monoclinic CaAgCuO₄ (space group C2/c)
functional: DFT (r2SCAN)
cell volume: 330.7 Å³
number of formula units Z: 4

orthorhombic Ti₄Ga₃ (space group Cmmm)
functional: SevenNet-0 (machine-learned potential)
volume of the conventional unit cell: 230.6 Å³
number of atoms in the cell: 14

W7Se10S12 (space group P1)
functional: r2SCAN+rVV10
unit cell volume (Z = 1): 676.0 Å³
volume per atom: 23.31 Å³

monoclinic InCu₃O₂ (space group P2)
functional: PET-MAD-S 1.6 (machine-learned potential)
volume of the conventional unit cell: 182.9 Å³
number of formula units Z: 2
volume per atom: 15.24 Å³

antiperovskite Co₃CuN
functional: OFR2
unit cell volume (Z = 1): 50.80 Å³

rhombohedral CsRhS₂ (space group R3m)
functional: DFT (r2SCAN)
cell volume V (hexagonal axes, 12 atoms): 270.5 Å³
volume per atom: 22.54 Å³

orthorhombic CsGaBr₄ (space group Pnma)
functional: DFT (r2SCAN)
volume of the conventional unit cell: 936.0 Å³
number of atoms in the cell: 24

half-Heusler TiIrSb
functional: DFT (r2SCAN)
unit cell volume (12 atoms): 231.1 Å³

monoclinic MoAu₃Ni (space group C2/c)
functional: PET-OMat-S (machine-learned potential)
unit cell volume (20 atoms): 321.2 Å³

tetragonal Hf₅Ru₄In (space group P4/mmm)
functional: DFT (PBEsol)
volume of the unit cell: 174.9 Å³
number of formula units Z: 1

orthorhombic HfAu₄ (space group Fmmm)
functional: DFT (r2SCAN)
volume of the conventional unit cell: 363.3 Å³
number of atoms in the cell: 20

Ti4C2AsSe (space group P-6m2)
functional: DFT (r2SCAN)
unit cell volume: 107.1 Å³
number of atoms in the cell: 8